Calculated properties

hexagonal BaPdP (P6$_3$/mmc)
functional: hybrid DFT (HSE06)
minimum optical phonon frequency ω$_{min}$ at the Γ point (imaginary modes negative): 64.56 cm^-1

tetragonal CuAgZnSiSe$_4$ (I$\bar{4}$)
functional: hybrid DFT (HSE06)
minimum optical phonon frequency ω$_{min}$ at the Γ point (imaginary modes negative): 50.43 cm^-1